Simulation summary

crystal & space group & system & functional & remark & result \\
\hline
Ca$_{3}$InAs$_{2}$N & Immm, no. 71 & electron transport & HSE06 + spin-orbit coupling & - & maximum PF/τ at room temperature 3.5 ×10¹⁰ W/(m K² s); maximum PF/τ at 600 K 13 ×10¹⁰ W/(m K² s); maximum PF/τ at 900 K 25 ×10¹⁰ W/(m K² s) \\
calcium gallium sulfide (CaGa$_{2}$S$_{4}$) & Cccm, no. 66 & p-type carriers & r²SCAN + spin-orbit coupling & - & maximum PF/τ at room temperature 18 ×10¹⁰ W/(m K² s); maximum PF/τ at 600 K 36 ×10¹⁰ W/(m K² s); maximum PF/τ at 900 K 50 ×10¹⁰ W/(m K² s) \\
3R-CaGe2 & R-3m & electrons & r²SCAN + spin-orbit coupling & The undoped crystal's own electrons and holes change the coefficient by 10 μV/K or more up to 10²¹ per cm³ at 300 K, up to 10²¹ at 600 K and up to 10²¹ at 900 K, and the second set's often at heavier doping and lower temperature too. Those values hang on the overlap, and on giving electrons and holes the same relaxation time. r2SCAN can close a real gap & maximum PF/τ at room temperature 5.9 ×10¹⁰ W/(m K² s); maximum PF/τ at 600 K 24 ×10¹⁰ W/(m K² s); maximum PF/τ at 900 K 47 ×10¹⁰ W/(m K² s) \\
LiGaAs$_{2}$O$_{7}$ & C2, no. 5 & p-type carriers & r²SCAN + spin-orbit coupling & - & maximum PF/τ at room temperature 13 ×10¹⁰ W/(m K² s); maximum PF/τ at 600 K 19 ×10¹⁰ W/(m K² s); maximum PF/τ at 900 K 19 ×10¹⁰ W/(m K² s) \\
Ti(TeO$_{3}$)$_{2}$ & P2$_{1}$/c, no. 14 & electron transport & HSE06 + spin-orbit coupling & - & maximum PF/τ at room temperature 11 ×10¹⁰ W/(m K² s); maximum PF/τ at 600 K 23 ×10¹⁰ W/(m K² s); maximum PF/τ at 900 K 28 ×10¹⁰ W/(m K² s) \\
bismuth metaphosphate (BiP$_{3}$O$_{9}$) & C222$_{1}$, no. 20 & electron transport & HSE06 + spin-orbit coupling & - & maximum PF/τ at room temperature 11 ×10¹⁰ W/(m K² s); maximum PF/τ at 600 K 21 ×10¹⁰ W/(m K² s); maximum PF/τ at 900 K 25 ×10¹⁰ W/(m K² s) \\
Ca$_{2}$MgBiSb & Cmc2$_{1}$, no. 36 & electron transport & r²SCAN + spin-orbit coupling & The undoped crystal's own electrons and holes change the coefficient by 10 μV/K or more up to 10¹⁹ per cm³ at 600 K and up to 10¹⁹ at 900 K, and the second set's often at heavier doping and lower temperature too. Those values hang on the gap, and on giving electrons and holes the same relaxation time. r2SCAN usually makes a gap too narrow. HSE06 gives these bands a gap of 0.35 eV & maximum PF/τ at room temperature 4.0 ×10¹⁰ W/(m K² s); maximum PF/τ at 600 K 10 ×10¹⁰ W/(m K² s); maximum PF/τ at 900 K 18 ×10¹⁰ W/(m K² s) \\
GeSiS$_{3}$ & P2$_{1}$/c, no. 14 & electron transport & r²SCAN + spin-orbit coupling & - & maximum PF/τ at room temperature 3.1 ×10¹⁰ W/(m K² s); maximum PF/τ at 600 K 8.9 ×10¹⁰ W/(m K² s); maximum PF/τ at 900 K 15 ×10¹⁰ W/(m K² s) \\
CsRb$_{2}$PdF$_{5}$ & P4/mbm, no. 127 & p-type carriers & HSE06 + spin-orbit coupling & The holes are so heavy that they may hop rather than move in bands, which the calculation assumes & maximum PF/τ at room temperature 3.2 ×10¹⁰ W/(m K² s); maximum PF/τ at 600 K 2.2 ×10¹⁰ W/(m K² s); maximum PF/τ at 900 K 1.6 ×10¹⁰ W/(m K² s) \\
shannonite (dilead oxide carbonate) & - & electron transport & HSE06 + spin-orbit coupling & - & maximum PF/τ at room temperature 14 ×10¹⁰ W/(m K² s); maximum PF/τ at 600 K 27 ×10¹⁰ W/(m K² s); maximum PF/τ at 900 K 34 ×10¹⁰ W/(m K² s) \\
Ruddlesden-Popper rubidium tetrachlorocadmate & - & electron transport & HSE06 + spin-orbit coupling & - & maximum PF/τ at room temperature 3.1 ×10¹⁰ W/(m K² s); maximum PF/τ at 600 K 9.4 ×10¹⁰ W/(m K² s); maximum PF/τ at 900 K 17 ×10¹⁰ W/(m K² s) \\
CdInSbTe & R3m, no. 160 & p-type carriers & HSE06 + spin-orbit coupling & - & peak thermoelectric power factor per relaxation time at room temperature for a thermopower magnitude of 100 μV/K or more 3.8 ×10¹⁰ W/(m K² s) \\
TiSnO$_{3}$ & P2$_{1}$/m, no. 11 & p-type carriers & HSE06 + spin-orbit coupling & - & maximum PF/τ at room temperature 8.8 ×10¹⁰ W/(m K² s); maximum PF/τ at 600 K 21 ×10¹⁰ W/(m K² s); maximum PF/τ at 900 K 32 ×10¹⁰ W/(m K² s) \\
dilithium oxalate (Li$_{2}$C$_{2}$O$_{4}$) & P2$_{1}$/c, no. 14 & electron transport & r²SCAN + spin-orbit coupling & - & maximum PF/τ at room temperature 13 ×10¹⁰ W/(m K² s); maximum PF/τ at 600 K 22 ×10¹⁰ W/(m K² s); maximum PF/τ at 900 K 27 ×10¹⁰ W/(m K² s) \\
Mg$_{7}$SiN$_{6}$ & Ibam, no. 72 & p-type carriers & r²SCAN + spin-orbit coupling & - & maximum PF/τ at room temperature 5.5 ×10¹⁰ W/(m K² s); maximum PF/τ at 600 K 13 ×10¹⁰ W/(m K² s); maximum PF/τ at 900 K 19 ×10¹⁰ W/(m K² s) \\
Rb2(OH)Br & P21/m & holes & HSE06 + spin-orbit coupling & - & maximum PF/τ at room temperature 11 ×10¹⁰ W/(m K² s); maximum PF/τ at 600 K 12 ×10¹⁰ W/(m K² s); maximum PF/τ at 900 K 9.5 ×10¹⁰ W/(m K² s) \\
AgBiP$_{2}$S$_{6}$ & P$\bar{1}$, no. 2 & electron transport & r²SCAN + spin-orbit coupling & The undoped crystal's own electrons and holes change the coefficient by 10 μV/K or more up to 10¹⁸ per cm³ at 900 K, and the second set's often at heavier doping and lower temperature too. Those values hang on the gap, and on giving electrons and holes the same relaxation time. r2SCAN usually makes a gap too narrow. HSE06 gives these bands a gap of 1.56 eV & maximum PF/τ at room temperature 3.0 ×10¹⁰ W/(m K² s); maximum PF/τ at 600 K 7.1 ×10¹⁰ W/(m K² s); maximum PF/τ at 900 K 9.4 ×10¹⁰ W/(m K² s) \\
Ge$_{3}$Sb$_{4}$O$_{12}$ & I$\bar{4}$3d, no. 220 & p-type carriers & r²SCAN + spin-orbit coupling & - & maximum PF/τ at room temperature 8.3 ×10¹⁰ W/(m K² s); maximum PF/τ at 600 K 8.4 ×10¹⁰ W/(m K² s); maximum PF/τ at 900 K 8.3 ×10¹⁰ W/(m K² s) \\
Ba$_{3}$NF$_{3}$ & P2$_{1}$/m, no. 11 & electron transport & r²SCAN + spin-orbit coupling & - & maximum PF/τ at room temperature 6.5 ×10¹⁰ W/(m K² s); maximum PF/τ at 600 K 15 ×10¹⁰ W/(m K² s); maximum PF/τ at 900 K 26 ×10¹⁰ W/(m K² s) \\
Zn(NH3)2Se4 & P21 & holes & HSE06 + spin-orbit coupling & - & maximum PF/τ at room temperature 11 ×10¹⁰ W/(m K² s); maximum PF/τ at 600 K 20 ×10¹⁰ W/(m K² s); maximum PF/τ at 900 K 21 ×10¹⁰ W/(m K² s) \\
lanthanum zirconium oxide (La$_{2}$Zr$_{2}$O$_{7}$) & Cmc2$_{1}$, no. 36 & p-type carriers & r²SCAN + spin-orbit coupling & The holes are so heavy that they may hop rather than move in bands, which the calculation assumes & maximum PF/τ at room temperature 8.3 ×10¹⁰ W/(m K² s); maximum PF/τ at 600 K 11 ×10¹⁰ W/(m K² s); maximum PF/τ at 900 K 13 ×10¹⁰ W/(m K² s) \\
molybdic oxide (MoO$_{3}$) & Pc, no. 7 & electron transport & r²SCAN + spin-orbit coupling & - & maximum PF/τ at room temperature 20 ×10¹⁰ W/(m K² s); maximum PF/τ at 600 K 41 ×10¹⁰ W/(m K² s); maximum PF/τ at 900 K 50 ×10¹⁰ W/(m K² s) \\
IrSbS4 & C2/m & holes & HSE06 + spin-orbit coupling & - & maximum PF/τ at room temperature 40 ×10¹⁰ W/(m K² s); maximum PF/τ at 600 K 67 ×10¹⁰ W/(m K² s); maximum PF/τ at 900 K 78 ×10¹⁰ W/(m K² s) \\
SrTe$_{2}$ & I4/mcm, no. 140 & p-type carriers & HSE06 + spin-orbit coupling & - & maximum PF/τ at room temperature 3.5 ×10¹⁰ W/(m K² s); maximum PF/τ at 600 K 9.8 ×10¹⁰ W/(m K² s); maximum PF/τ at 900 K 18 ×10¹⁰ W/(m K² s) \\
erbium oxide fluoride (ErOF) & R$\bar{3}$m, no. 166 & electron transport & HSE06 hybrid DFT & - & maximum PF/τ at room temperature 19 ×10¹⁰ W/(m K² s); maximum PF/τ at 600 K 36 ×10¹⁰ W/(m K² s); maximum PF/τ at 900 K 52 ×10¹⁰ W/(m K² s) \\
Ba$_{2}$GaTaO$_{6}$ & Fm$\bar{3}$m, no. 225 & electron transport & r²SCAN + spin-orbit coupling & - & maximum PF/τ at room temperature 20 ×10¹⁰ W/(m K² s); maximum PF/τ at 600 K 42 ×10¹⁰ W/(m K² s); maximum PF/τ at 900 K 50 ×10¹⁰ W/(m K² s) \\
InSbSe & Cm, no. 8 & p-type carriers & HSE06 + spin-orbit coupling & - & maximum PF/τ at room temperature 7.1 ×10¹⁰ W/(m K² s); maximum PF/τ at 600 K 17 ×10¹⁰ W/(m K² s); maximum PF/τ at 900 K 28 ×10¹⁰ W/(m K² s) \\
Ca$_{3}$Ga$_{5}$ & Cmcm, no. 63 & p-type carriers & r²SCAN + spin-orbit coupling & The undoped crystal's own electrons and holes change the coefficient by 10 μV/K or more up to 10²¹ per cm³ at 300 K, up to 10²¹ at 600 K and up to 10²¹ at 900 K, and the second set's often at heavier doping and lower temperature too. Those values hang on the overlap, and on giving electrons and holes the same relaxation time. r2SCAN can close a real gap. HSE06 gives these bands no gap & maximum PF/τ at 900 K 6.6 ×10¹⁰ W/(m K² s) \\
SrMg$_{2}$CrN$_{4}$ & Pmn2$_{1}$, no. 31 & electron transport & r²SCAN + spin-orbit coupling & - & maximum PF/τ at room temperature 18 ×10¹⁰ W/(m K² s); maximum PF/τ at 600 K 31 ×10¹⁰ W/(m K² s); maximum PF/τ at 900 K 36 ×10¹⁰ W/(m K² s) \\
MgPTe$_{3}$ & C2/m, no. 12 & electron transport & r²SCAN + spin-orbit coupling & The undoped crystal's own electrons and holes change the coefficient by 10 μV/K or more up to 10¹⁸ per cm³ at 900 K, and the second set's often at heavier doping and lower temperature too. Those values hang on the gap, and on giving electrons and holes the same relaxation time. r2SCAN usually makes a gap too narrow. HSE06 gives these bands a gap of 1.44 eV & peak thermoelectric power factor per relaxation time at room temperature for a thermopower magnitude of 100 μV/K or more 8.6 ×10¹⁰ W/(m K² s) \\
sodium calcium sulfate (Na$_{2}$Ca(SO$_{4}$)$_{2}$) & C2/c, no. 15 & electron transport & HSE06 + spin-orbit coupling & - & maximum PF/τ at room temperature 3.1 ×10¹⁰ W/(m K² s); maximum PF/τ at 600 K 8.4 ×10¹⁰ W/(m K² s); maximum PF/τ at 900 K 15 ×10¹⁰ W/(m K² s) \\
CuPO$_{3}$ & R$\bar{3}$, no. 148 & electron transport & HSE06 + spin-orbit coupling & - & maximum PF/τ at room temperature 3.8 ×10¹⁰ W/(m K² s); maximum PF/τ at 600 K 9.8 ×10¹⁰ W/(m K² s); maximum PF/τ at 900 K 15 ×10¹⁰ W/(m K² s) \\